DFT results

r2SCAN+rVV10 gives Th3SiS8 (I-42m) a unit-cell volume (Z = 2) of 573.4 Å³.
r2SCAN meta-GGA predicts that TlRbGeO2S (#2) has a unit cell volume of 277.9 Å³ and a number of atoms in the cell of 12.
r2SCAN meta-GGA predicts that PbSnCu5 (#123) has a cell volume V of 112.6 Å³ and a number of atoms in the cell of 7.
r2SCAN meta-GGA gives Al9Ga6RuSc16 (#139) a unit cell volume of 1199 Å³ and a number of atoms in the cell of 64.
r2SCAN meta-GGA gives YAs2O4Cl (#90) a unit-cell volume (32 atoms) of 481.9 Å³.
r2SCAN+rVV10 predicts that K6CrP4 (P63mc) has a unit cell volume of 658.2 Å³ and a number of atoms in the cell of 22.
DFT (PBE) gives ZnCdMgSe3 (#156) a volume of the conventional unit cell (6 atoms) of 160.4 Å³.
OFR2 predicts that SnPbBiLaO6 (#146) has a conventional cell volume (hexagonal axes) of 462.9 Å³ and a number of formula units Z of 3.
r2SCAN meta-GGA predicts that silver aluminum sulfide (#115) has a volume of the conventional unit cell of 84.75 Å³ and a number of formula units Z of 1.
PET-OMat-S (machine-learned potential) gives B7NAs6 (#119) a volume of the conventional unit cell (Z = 2) of 356.7 Å³.
r2SCAN+rVV10 predicts that Cr2CuNaSe4 (#160) has a volume of the conventional unit cell (hexagonal axes, 24 atoms) of 471.1 Å³ and a volume per atom of 19.63 Å³.
r2SCAN+rVV10 gives protactinium triiodide (#194) a unit-cell volume of 388.6 Å³ and a number of formula units Z of 2.
r2SCAN meta-GGA predicts that Zn15Nb (#187) has a cell volume (Z = 1) of 232.5 Å³ and a volume per atom of 14.53 Å³.
DFT (PBE) gives AlGaIn2As4 (#156) a cell volume V of 212.6 Å³, a number of formula units Z of 1 and a volume per atom of 26.58 Å³.
SevenNet-l3i5 (machine-learned potential) gives Sr2RhFeSi2 (P-4m2) a unit-cell volume of 157.3 Å³ and a number of atoms in the cell of 6.
DFT (PBEsol) predicts that MnAu (Pm-3m) (remark: not the ground state) has a unit cell volume (Z = 1) of 31.78 Å³.
r2SCAN meta-GGA gives Ni2Zr4N (#227) a unit cell volume (Z = 16) of 1809 Å³.
r2SCAN+U+rVV10 predicts that Sn2MnCsCl8 (#2) has a unit cell volume (12 atoms) of 348.2 Å³.
SCAN+rVV10 gives ZnMg4Se5 (#119) a volume of the unit cell of 503.1 Å³ and a number of formula units Z of 2.
r2SCAN meta-GGA predicts that BAs (P42/mnm) has a conventional cell volume of 115.6 Å³ and a number of formula units Z of 4.
PET-MAD-S 1.6 (machine-learned potential) predicts that SiC (R3m) has a unit cell volume (hexagonal axes) of 254.4 Å³, a number of atoms in the cell of 24 and a volume per atom of 10.60 Å³.
vdW-DF2 gives In8CuAuNi2 (#89) a volume of the unit cell of 284.0 Å³ and a number of atoms in the cell of 12.
MACE-MPA-0 (machine-learned potential) gives titanium nitride (#194) a unit-cell volume (4 atoms) of 39.43 Å³.
DFT (PBEsol) predicts that GaAlBi2 (R3m) has a unit cell volume (hexagonal axes) of 382.7 Å³ and a number of formula units Z of 3.
r2SCAN meta-GGA gives Sn2Pd4K (#140) a unit cell volume (28 atoms) of 569.8 Å³.
PET-OMat-S (machine-learned potential) predicts that CaZn6Ge2 (P4/mmm) has a unit cell volume of 158.9 Å³ and a number of atoms in the cell of 9.
DFT (PBEsol) gives In4AsSb3 (Pc) a unit cell volume (16 atoms) of 527.7 Å³.
rVV10 gives GaAuTe2 (#156) a unit cell volume (8 atoms) of 241.7 Å³.
LAK predicts that Pb4S3Te (#65) has a volume of the conventional unit cell of 485.8 Å³, a number of formula units Z of 2 and a volume per atom of 30.36 Å³.
r2SCAN meta-GGA predicts that HfZrAs2S2 (Imm2) has a cell volume of 229.6 Å³ and a number of atoms in the cell of 12.
r2SCAN meta-GGA predicts that Pd4Zn2InSn (P4/mmm) has a cell volume (8 atoms) of 126.7 Å³.
DFT (PBEsol) predicts that NiCoMn (#107) (remark: doubtful) has a unit-cell volume of 60.80 Å³ and a number of formula units Z of 2.